Computed values

At the r²SCAN level, KCu4As2 (No. 166) shows a unit cell volume (hexagonal axes, 21 atoms) of 374.4 Å³. At the r2SCANh level, Li5Sc4TiIr4TlSn5 (No. 82) shows a unit cell volume (Z = 2) of 681.6 Å³. At the r2SCAN+D3 level, Rh shows a unit cell volume (4 atoms) of 54.16 Å³. At the r2SCAN+rVV10 level, Tl2HgSn3Br8 (No. 160) shows a unit cell volume (hexagonal axes, Z = 3) of 1638 Å³. At the r²SCAN level, Ge3C (No. 115) shows a unit cell volume of 67.91 Å³ and a number of formula units Z of 1. According to r²SCAN, GdAg2O4 (No. 15) has a unit cell volume (Z = 4) of 360.1 Å³. According to r²SCAN, Hf2MnRu (No. 225) has a unit cell volume of 267.7 Å³, a number of formula units Z of 4 and a volume per atom of 16.73 Å³. According to r2SCAN+U, AlCrO3 (No. 161) has a unit cell volume (hexagonal axes, 30 atoms) of 274.2 Å³. According to PBEsol, BaRu2GeP (No. 107) has a unit cell volume of 196.1 Å³ and a number of atoms in the cell of 10. At the r2SCAN+U level, Mn2FeTaO6 (No. 146) shows a unit cell volume (hexagonal axes) of 334.8 Å³, a number of formula units Z of 3 and a volume per atom of 11.16 Å³. At the PBEsol level, Cr3Nb2WN6 (No. 65) shows a unit cell volume of 229.4 Å³ and a number of atoms in the cell of 24. According to HSE03, Sc2AsSe (No. 12) has a unit cell volume (Z = 2) of 163.1 Å³.